DFT results

[r²SCAN+rVV10] C22H18CuLu2N2O18 in P-1, triclinic: magnetization = 0.019 T
[Ziman's formula (on r²SCAN's electron-phonon coupling, with PBEsol's spin-orbit correction)] Hf2GaC in P6_3/mmc, hexagonal: temperature coefficient of the phonon-limited resistivity at room temperature (r2SCAN, with any spin-orbit correction) = 0.372 % per K